Computed values

r2SCAN with HSE06 band edges run on La₃CoWO₆S₃ in P6₃/m, No. 176, W-site vacancy, growth conditions giving the lowest defect formation energy finished: formation energy with Fermi level at valence band top (charge -2) = 10.81 eV, formation energy with Fermi level at valence band top (charge -5) = 11.62 eV, formation energy with Fermi level at valence band top (charge -6) = 12.79 eV